DFT results

Compound  Symmetry  Theory  Magnetic moment [μ_B/atom]
Suzuki-type Li6CoCl8  -  r2SCAN+U  0.0
rock salt MgSe  Fm-3m, cubic  HSE06+D3  0.0